First-principles data

At the r2SCAN+rVV10 level, a film of Nb5Te4(110) on NaHoS2(10-14) shows a shortest distance across of 2.76 Å and an interface dipole of 0.55 eV.

At the r2SCAN+rVV10 level, Pm-3m LaMg(100) on I-42d MgSiAs2(101) shows a shortest distance across of 2.63 Å and an interface dipole of -1.30 eV.

At the r2SCAN+rVV10 level, a film of TmMg(100) on WS2(0001) shows a shortest distance across of 2.64 Å and an interface dipole of -1.32 eV.

At the r2SCAN+rVV10 level, I4/mmm Hf3Te2(001) on F-43m TiPtGe(100) shows a shortest distance across of 2.64 Å and an interface dipole of -0.428 eV.